[r2SCAN] YNiSi in Pnma, orthorhombic: square root of the a-axis mean-square displacement of Y at 298 K = 0.070 Å, root-mean-square displacement of yttrium atoms along b at 298 K = 0.074 Å, rms displacement of Y along c at 298 K = 0.075 Å, square root of the a-axis mean-square displacement of Ni at 298 K = 0.103 Å, root-mean-square displacement of nickel atoms along b at 298 K = 0.077 Å, rms displacement of Ni along c at 298 K = 0.080 Å
[r2SCAN] Ag6GeO4(SO4) in I41/amd: rms displacement of O along c at 298 K = 0.128 Å, √⟨u_⊥c²⟩ of O at 298 K = 0.119 Å
[r2SCAN] Ba2MnZn2As2O2 in I4/mmm, tetragonal: rms displacement of As along c at 298 K = 0.098 Å, √⟨u_⊥c²⟩ of As at 298 K = 0.086 Å, rms displacement of O along c at 298 K = 0.117 Å, √⟨u_⊥c²⟩ of O at 298 K = 0.091 Å
[r2SCAN] Ag4MnGe2S7 in Cc, monoclinic: square root of the a-axis mean-square displacement of Ag at 298 K = 0.180 Å, root-mean-square displacement of silver atoms along b at 298 K = 0.211 Å, rms displacement of Ag along c at 298 K = 0.182 Å, square root of the a-axis mean-square displacement of Mn at 298 K = 0.134 Å, root-mean-square displacement of manganese atoms along b at 298 K = 0.134 Å, rms displacement of Mn along c at 298 K = 0.140 Å
[r2SCAN] GaOF in P41212, tetragonal: rms displacement of Ga along c at 298 K = 0.063 Å, √⟨u_⊥c²⟩ of Ga at 298 K = 0.085 Å, rms displacement of O along c at 298 K = 0.071 Å, √⟨u_⊥c²⟩ of O at 298 K = 0.093 Å, rms displacement of F along c at 298 K = 0.081 Å, √⟨u_⊥c²⟩ of F at 298 K = 0.109 Å
[r2SCAN] SrCaAg2P2 in P-3m1: rms displacement of P along c at 298 K = 0.127 Å, √⟨u_⊥c²⟩ of P at 298 K = 0.085 Å
[r2SCAN+U] Cs4Ni3F10 in Cmce, orthorhombic: square root of the a-axis mean-square displacement of F at 298 K = 0.126 Å, root-mean-square displacement of fluorine atoms along b at 298 K = 0.125 Å, rms displacement of F along c at 298 K = 0.134 Å
[r2SCAN+U] NiGa2CrO6 in C2/c: square root of the a-axis mean-square displacement of Ni at 298 K = 0.071 Å, root-mean-square displacement of nickel atoms along b at 298 K = 0.062 Å, rms displacement of Ni along c at 298 K = 0.061 Å, square root of the a-axis mean-square displacement of Ga at 298 K = 0.065 Å, root-mean-square displacement of gallium atoms along b at 298 K = 0.067 Å, rms displacement of Ga along c at 298 K = 0.063 Å
[r2SCAN] Sr2Zr3O8 in C2/m: square root of the a-axis mean-square displacement of Sr at 298 K = 0.077 Å, root-mean-square displacement of strontium atoms along b at 298 K = 0.081 Å, rms displacement of Sr along c at 298 K = 0.087 Å, square root of the a-axis mean-square displacement of Zr at 298 K = 0.079 Å, root-mean-square displacement of zirconium atoms along b at 298 K = 0.067 Å, rms displacement of Zr along c at 298 K = 0.066 Å
[r2SCAN] KMg(NH)(NH2) in Pnma, orthorhombic: square root of the a-axis mean-square displacement of N at 298 K = 0.154 Å, root-mean-square displacement of nitrogen atoms along b at 298 K = 0.126 Å, rms displacement of N along c at 298 K = 0.140 Å, square root of the a-axis mean-square displacement of H at 298 K = 0.243 Å, root-mean-square displacement of hydrogen atoms along b at 298 K = 0.219 Å, rms displacement of H along c at 298 K = 0.228 Å
[r2SCAN] Pd5Al3 in Pbam, orthorhombic: square root of the a-axis mean-square displacement of Pd at 298 K = 0.081 Å, root-mean-square displacement of palladium atoms along b at 298 K = 0.082 Å, rms displacement of Pd along c at 298 K = 0.077 Å, square root of the a-axis mean-square displacement of Al at 298 K = 0.091 Å, root-mean-square displacement of aluminum atoms along b at 298 K = 0.084 Å, rms displacement of Al along c at 298 K = 0.080 Å
[r2SCAN+rVV10] Cs2GeS4 in C2/m, monoclinic: square root of the a-axis mean-square displacement of S at 298 K = 0.137 Å, root-mean-square displacement of sulfur atoms along b at 298 K = 0.157 Å, rms displacement of S along c at 298 K = 0.142 Å
[r2SCAN] Bi2CrO6 in Aea2, orthorhombic: square root of the a-axis mean-square displacement of Bi at 298 K = 0.107 Å, root-mean-square displacement of bismuth atoms along b at 298 K = 0.088 Å, rms displacement of Bi along c at 298 K = 0.103 Å, square root of the a-axis mean-square displacement of Cr at 298 K = 0.111 Å, root-mean-square displacement of chromium atoms along b at 298 K = 0.074 Å, rms displacement of Cr along c at 298 K = 0.100 Å
[r2SCAN] Ba2Cu2Cd2S5 in C2/m, monoclinic: square root of the a-axis mean-square displacement of Cd at 298 K = 0.110 Å, root-mean-square displacement of cadmium atoms along b at 298 K = 0.113 Å, rms displacement of Cd along c at 298 K = 0.146 Å, square root of the a-axis mean-square displacement of S at 298 K = 0.117 Å, root-mean-square displacement of sulfur atoms along b at 298 K = 0.102 Å, rms displacement of S along c at 298 K = 0.112 Å
[r2SCAN+rVV10] Ba3Bi2Te2S4 in R-3m: rms displacement of Ba along c at 298 K = 0.110 Å, √⟨u_⊥c²⟩ of Ba at 298 K = 0.098 Å, rms displacement of Bi along c at 298 K = 0.136 Å, √⟨u_⊥c²⟩ of Bi at 298 K = 0.132 Å, rms displacement of Te along c at 298 K = 0.124 Å, √⟨u_⊥c²⟩ of Te at 298 K = 0.109 Å
[r2SCAN] SrZr4(AsO4)6 in R-3: rms displacement of O along c at 298 K = 0.136 Å, √⟨u_⊥c²⟩ of O at 298 K = 0.128 Å